Formula, Symmetry, Case, Theory, Remark, Result, lab value
La10Sb3Se7, C2/m, -, r2SCAN+rVV10, -, states at the Fermi level 0.50 per eV per atom, -
Si7C, Amm2, "-3% biaxial strain in the (010) plane, other dimensions held", MACE-MPA-0 (machine-learned potential), -, "energy relative to the unstrained cell 18.03 meV/atom; mean in-plane stress, positive in tension -5.725 GPa", -
PrZn3P3, P63/mmc, -, r2SCAN with spin–orbit coupling, "The undoped crystal's own electrons and holes change the coefficient by 10 μV/K or more up to 10¹⁹ per cm³ at 300 K, up to 10²⁰ at 600 K and up to 10²⁰ at 900 K, and the second set's often at heavier doping and lower temperature too. Those values, of which some even have their sign reversed, hang on the gap, and on giving electrons and holes the same relaxation time. r2SCAN usually makes a gap too narrow. In the DFT code and without spin-orbit coupling, HSE06 gives these bands a gap of 0.46 eV", "undoped conductivity over relaxation time (a, 300 K) 0.21 ×10¹⁸ per Ω m s; undoped conductivity over relaxation time (a, 600 K) 2.2 ×10¹⁸ per Ω m s; undoped conductivity over relaxation time (a, 900 K) 6.2 ×10¹⁸ per Ω m s", -
Cd2Zn2SF6, Fd-3m, -, r2SCAN with spin–orbit coupling, -, valence spin splitting 0.00 meV; valence spin splitting coefficient α 0.00 eV Å; conduction spin splitting 0.00 meV; conduction spin splitting coefficient α 0.00 eV Å, -
ZnS2O6F2, P-3, -, "the RPA on parting layers (on PBEsol's orbitals, with r2SCAN+rVV10's spacing and relaxation)", -, exfoliation energy by the RPA 7.0 meV/Å², -
YCuSn, P63/mmc, -, r2SCAN meta-GGA, -, states at the Fermi level per eV per atom of its element (Y 4d) 0.54; states at the Fermi level per eV per atom of its element (Cu 3d) 0.076; states at the Fermi level per eV per atom of its element (Sn 5s) 0.007; states at the Fermi level per eV per atom of its element (Sn 5p) 0.14, -
Li8O(SO4)3, Fm-3c, (111) surface, r2SCAN meta-GGA, -, surface energy 0.20 J/m2, -
Ce5Sb3, P63/mcm, -, r2SCAN+rVV10, -, net spin moment (with spin-orbit coupling) 3.95 μB per formula unit, -
Ca2MoO4F, C2/m, -, r2SCAN+U, -, elastic constant (C44) 58.6 GPa; elastic constant (C55) 94.0 GPa; elastic constant (C66) 80.2 GPa; elastic constant (C15) 28.5 GPa; elastic constant (C25) 30.4 GPa; elastic constant (C35) 24.7 GPa, -
Pb2As3O6Br, P21/m, -, r2SCAN meta-GGA, without LO-TO splitting, highest zone-center phonon frequency 782 cm-1, -
Sc3RhCu, Cmcm, -, r2SCAN meta-GGA, -, permittivity at 633 nm (ε1) -3.5; permittivity at 633 nm (ε2) 9.0, -
ScNi5, F-43m, -, r2SCAN meta-GGA, -, formation energy -0.23 eV/atom, -
SiSeS, P21/c, -, r2SCAN+rVV10, -, elastic constant (C46) -7.3 GPa, -
Cs3NdPm2S6, C2/m, -, r2SCAN+rVV10, -, nearest neighbours (Pm–S) 2.85 Å; nearest neighbours (Nd–S) 2.86 Å; nearest neighbours (Cs–S) 3.48 Å, -
RbNa2Ag3Sb2, R-3m, -, r2SCAN+rVV10, -, gap slope with pressure -91.0 meV/GPa; calculated gap slope with log volume 2.50 eV; calculated least direct gap slope with log volume 2.50 eV; hydrostatic bulk modulus 27.5 GPa, -
CuGaSiSe4, I-4, -, HSE06 hybrid DFT, -, calculated least direct gap 2.66 eV; calculated band gap with spin-orbit coupling 2.57 eV; density 4.80 g/cm³; energy above competing phases 18 meV/atom, CuGaSiSe4 (tetragonal): density 4.74 g/cm³
Zr2Ru3OsSi2, R3m, -, DD-RSH-CAM with spin-orbit coupling, -, calculated band gap 0.75 eV, -
ZrNi4S4, I-42m, -, GGA-PBEsol, -, formation energy -0.55 eV/atom, -
La2NiCoO6, R-3, -, r2SCAN+U, -, energy above hull 0.0 meV/atom; density 7.12 g/cm³, -
Hf2SnBiSb2, Cm, -, MACE-MPA-0 (machine-learned potential), -, transverse speed of sound in a polycrystal 1.954 km/s; elastic Debye temperature 224.2 K, -
ordered MoSe1.5S0.5, P3m1, "Mo vacancy, site 1b at 1/3 2/3 0.49", HSE06 hybrid DFT, -, transition level below conduction band (+1/0) 1.13 eV; transition level above valence band (0/-1) 0.56 eV; transition level below conduction band (0/-1) 0.66 eV; transition level above valence band (-1/-2) 1.11 eV; transition level below conduction band (-1/-2) 0.11 eV, -
Ra2PuO2(PO4)2, C2/m, -, r2SCAN+U, -, other spins edge below the valence band top 0.03 eV; other spins edge above the conduction band bottom 0.35 eV, -
L12 TiPd3, -, -0.75% biaxial strain in the (111) plane, HISS, without LO-TO splitting, highest zone-center phonon frequency 235 cm-1, -
FeNi6Rh2, C2/m, -, r2SCAN meta-GGA, -, field gradient Vzz (Fe) 3.21 ×10²¹ V/m²; field gradient's asymmetry (Fe) 0.34; field gradient Vzz (Rh) -1.62 ×10²¹ V/m²; field gradient's asymmetry (Rh) 0.07, -